compound & space group & method & result \\
\hline
RbTlHfS3 & P21/m, no. 11 & r2SCAN+rVV10 & unit-cell volume (12 atoms) 310.6 Å³ \\
Ru3NiAl4 & Pmmm, no. 47 & PBEsol & unit-cell volume (8 atoms) 102.8 Å³ \\
In2GaSe3 & C2/m, no. 12 & LDA & unit-cell volume 581.3 Å³; number of formula units Z 4 \\
Ga2NSb & P-4m2, no. 115 & LDA & unit-cell volume (Z = 1) 73.55 Å³; volume per atom 18.39 Å³ \\
ordered TiSSe0.5Te0.5 & P3m1, no. 156 & optB88-vdW & unit-cell volume (6 atoms) 132.8 Å³ \\
GeTi2O6 & C2, no. 5 & r2SCAN & unit-cell volume (Z = 2) 296.8 Å³; volume per atom 16.49 Å³ \\
LuZn4 & I4/mmm, no. 139 & PET-OMAD-S (machine-learned potential) & unit-cell volume 164.2 Å³; number of atoms in the cell 10 \\
LaYCu2 & Amm2 & r2SCAN & unit-cell volume (8 atoms) 186.2 Å³ \\
VW2S4 & C2/m, no. 12 & MACE-MPA-0 (machine-learned potential) & unit-cell volume (Z = 2) 223.0 Å³; volume per atom 15.93 Å³ \\
AlGa2BP4 & P-42m, no. 111 & PET-OMAD-S+D3(BJ) (machine-learned potential) & unit-cell volume (8 atoms) 138.4 Å³; volume per atom 17.30 Å³ \\
Ca2AgAu3Ga4 & P-4m2 & r2SCAN & unit-cell volume (10 atoms) 202.4 Å³ \\
MnCN2 (manganese(II) carbodiimide) & P-6m2, no. 187 & PBEsol & unit-cell volume 87.64 Å³; number of atoms in the cell 8 \\
TiWC & P3m1, no. 156 & r2SCAN & unit-cell volume (3 atoms) 37.48 Å³ \\
MnSnN2 & Pna21, no. 33 & HSE06 & unit-cell volume 226.1 Å³; number of atoms in the cell 16 \\
Nb4Co5Ni3 & Pm, no. 6 & PET-OMat-S (machine-learned potential) & unit-cell volume (12 atoms) 153.9 Å³ \\
LiPO3 (lithium metaphosphate) & Pbcn, no. 60 & r2SCAN & unit-cell volume 415.2 Å³; number of formula units Z 8 \\
CuInSSe & I212121 & PBE & unit-cell volume 377.5 Å³; number of formula units Z 4 \\
Rb3Cu3P2 & R-3m, no. 166 & r2SCAN+rVV10 & unit-cell volume (hexagonal axes, 24 atoms) 599.0 Å³ \\
alpha-cobalt(II) metavanadate & - & r2SCAN+U & unit-cell volume (Z = 2) 201.2 Å³ \\
PtIrGeSi & P4mm, no. 99 & PBEsol & unit-cell volume 58.58 Å³; number of formula units Z 1; volume per atom 14.65 Å³ \\
wurtzite beryllium monoxide & P63mc, no. 186 & HISS+SOC & unit-cell volume (4 atoms) 27.04 Å³; volume per atom 6.760 Å³ \\
GaAlO3 & Pmn21 & PBEsol & unit-cell volume 141.2 Å³; number of atoms in the cell 10 \\
SrCaYBiO6 & P21, no. 4 & r2SCAN & unit-cell volume (20 atoms) 286.6 Å³; volume per atom 14.33 Å³ \\
Cr3Ru7 & C2/m & r2SCAN & unit-cell volume 260.5 Å³; number of atoms in the cell 20; volume per atom 13.03 Å³ \\
ordered Cs0.25Rb0.75BrF & Amm2, no. 38 & HSE06 & unit-cell volume 690.8 Å³; number of atoms in the cell 24; volume per atom 28.78 Å³ \\
In6MoO12 & R-3, no. 148 & r2SCAN & unit-cell volume (hexagonal axes) 700.5 Å³; number of formula units Z 3 \\
Sc4SnO2Se & P-6m2, no. 187 & HSE06 & unit-cell volume 127.1 Å³; number of atoms in the cell 8 \\
Hf2SnO6 & P42/mnm, no. 136 & r2SCAN & unit-cell volume 223.7 Å³; number of formula units Z 2 \\
Cu2Ga2SSe3 & P1 & PBEsol & unit-cell volume 329.2 Å³; number of atoms in the cell 16; volume per atom 20.57 Å³ \\
wolframite-type indium orthotantalate & - & optB86b-vdW & unit-cell volume 146.8 Å³; number of formula units Z 2; volume per atom 12.23 Å³ \\
Mo3Rh2Pt & P4/mmm, no. 123 & r2SCAN & unit-cell volume 88.23 Å³; number of formula units Z 1 \\
HfZrIn & P4/nmm, no. 129 & HSE06 & unit-cell volume (Z = 2) 139.3 Å³ \\